{"compound": "sodium tetraiodoindate (NaInI₄)", "space_group": "#19", "method": "r2SCAN+rVV10", "calculated smallest valence-to-conduction band separation at the same k-point [eV]": 2.64}
{"compound": "Cu₂RuHf₃", "space_group": "#123", "system": "99Ru Mössbauer spectrum", "method": "DFT-r2SCAN", "Ru Mössbauer isomer shift with respect to ruthenium metal [mm/s]": -0.01, "Ru quadrupole interaction eQV_zz [mm/s]": -0.06, "main component V_zz of the EFG tensor at Ru [×10²¹ V/m²]": -0.74, "EFG asymmetry parameter η at the Ru site": 0.00}
{"compound": "Ga₂Nb₃", "space_group": "#127", "method": "DFT-r2SCAN", "mean atoms-in-molecules (AIM) charge on Nb [e]": 0.67, "mean atoms-in-molecules (AIM) charge on Ga [e]": -1.00}
{"compound": "Gd2Ti3Ge4", "space_group": "Pnma", "method": "DFT-r2SCAN", "mean atoms-in-molecules (AIM) charge on Gd [e]": 1.40, "mean atoms-in-molecules (AIM) charge on Ti [e]": 1.22, "mean atoms-in-molecules (AIM) charge on Ge [e]": -1.61}
{"compound": "EuNaCs₂F₆", "space_group": "#225", "method": "DFT-r2SCAN", "magnetic moment per atom [μB per atom]": 0.60}
{"compound": "Zn₂LaCsCl₈", "space_group": "#148", "method": "DFT-r2SCAN", "r2SCAN band gap without spin-orbit coupling [eV]": 3.98}
{"compound": "GaPd₂YSi", "space_group": "#129", "method": "DFT-r2SCAN", "remark": "metallic, and in good metals electrons carry most of the heat", "B/G": 3.09, "speed of longitudinal sound waves [km s⁻¹]": 5.00, "shear wave velocity [km s⁻¹]": 2.38, "mean sound speed [km s⁻¹]": 2.67, "θ_D [K]": 306, "minimum lattice thermal conductivity [W/(m·K)]": 0.80}
{"compound": "Ru2AsP", "space_group": "P21/m", "method": "r2SCAN+rVV10", "magnetic moment per atom [μB per atom]": 0.00}
{"compound": "SrRhPd2Ga4", "space_group": "R-3m", "method": "DFT-r2SCAN", "ε_2 at 3 eV excluding the intraband (Drude) term": 7.8, "ε_2 at 5 eV excluding the intraband (Drude) term": 6.9}
{"compound": "ReCsBrCl₃", "space_group": "#40", "method": "r2SCAN+rVV10", "shear elastic modulus [GPa]": 7.7, "Young's modulus E [GPa]": 20.3, "Poisson ratio": 0.31, "density [g/cm³]": 4.70, "modulus of hydrostatic compression [GPa]": 18.2, "universal anisotropy factor A_U": 0.20}
{"compound": "Am₃Rb₂O₆", "space_group": "#12", "method": "DFT-r2SCAN", "calculated insulating-spin bandgap [eV]": 4.63}
{"compound": "Sc₃C", "space_group": "#166", "method": "PET-OMat-S (machine-learned potential)", "K_0 [GPa]": 65}
{"compound": "cubic LaH₂ (111) contact to cubic CaF₂ (111)", "method": "r2SCAN+rVV10 with HSE06 band edges", "remark": "this method failed a lab check: a barrier's change between two metals on one substrate", "Schottky barrier to the conduction band [eV]": 2.26, "Schottky barrier to the valence band [eV]": 7.23}
{"compound": "orthorhombic Bi₂TeO₆ (010) with a cubic C (100) overlayer", "method": "r2SCAN+rVV10", "shortest distance across the interface [angstrom]": 1.22}
{"compound": "In₄PtLa", "space_group": "#63", "method": "DFT-r2SCAN", "real dielectric function ε_1(633 nm)": -7.3, "ε_2 at 633 nm": 23}
{"compound": "Al₃FeTi₃Si₂", "space_group": "#189", "method": "DFT-r2SCAN", "remark": "metallic, and in good metals electrons carry most of the heat", "B/G": 1.63, "speed of longitudinal sound waves [km s⁻¹]": 7.55, "shear wave velocity [km s⁻¹]": 4.39, "mean sound speed [km s⁻¹]": 4.87, "θ_D [K]": 591, "minimum lattice thermal conductivity [W/(m·K)]": 1.5}